[r2SCAN meta-GGA] CoGe13Si17P in P1: E above hull = 88 meV/atom, energy of cohesion = 4.27 eV atom⁻¹, calculated density = 3.76 g cm⁻³
[r2SCAN+U shifted to the HSE06 gap] Co2Ni3Li5O10 in P-1: principal refractive index at 589 nm (39° from a) = 0.16, real part of the refractive index at 589 nm with the electric field 38° off the b axis = 3.17, principal index of refraction at λ = 589 nm with vibration direction 41° from c = 3.35
[rVV10] gray As, uniaxial [11-20] strain of -3%, laterally clamped: minimum optical phonon frequency ω_min at the Γ point (imaginary modes negative) = 181.8 cm-1
[HSE06 hybrid DFT] FeCoNi2 in P4/mmm, -1% biaxial strain in the (001) plane: near-Fermi-level density of states (DOS, window half-width ≈ 0.2 eV) = 0.310 states/eV per atom, spin polarization near the Fermi level = -48.79 %, largest local spin magnetic moment μ_spin = 3.356 Bohr magnetons, E_strained − E_unstrained = 1.462 meV/atom, average in-plane stress (σ_xx + σ_yy)/2 (tensile > 0) = -2.022 GPa
[GGA-PBEsol] Be2Cd4STe5 in P3m1: mean atomic volume = 28.6 Å³/atom
[r2SCAN meta-GGA] W in Pm-3n, uniaxial strain ∥ [110]: -1%: E_strained − E_unstrained = 1.745 meV/atom, uniaxial stress (tension positive) = -3.395 GPa
[PBE0] Ni3P in I-4: ΔE_f = -0.45 eV atom⁻¹ [observed: formation enthalpy = -220.1 kJ/mol (tetragonal, 298 K)]
[r2SCAN meta-GGA] Co3Se2S2 in C2/m: ⟨q_Bader⟩(Co) = 0.73 e, ⟨q_Bader⟩(Se) = -0.51 e, ⟨q_Bader⟩(S) = -0.59 e
[r2SCAN+U+rVV10] PdMn2I6 in P-31m: m_e* in the ab plane = 2.3 mₑ, effective mass of electrons along the crystallographic c axis = 11 mₑ
[GGA-PBEsol] HfCa2GeO6 in I4/m: ΔE_f = -2.88 eV atom⁻¹
[r2SCAN meta-GGA] Ga2Au3Pt in Cmc21: average interband ε₂ between 800 and 2500 nm = 48
[r2SCAN+rVV10] PbTeSe (Se content 62.9%) in Fm-3m, random substitutional alloy: E_mix = 13.9 meV/atom, regular solution parameter Ω = 0.119 eV per shared site, calculated density = 8.19 g cm⁻³, V/V_Vegard − 1 = 0.1 %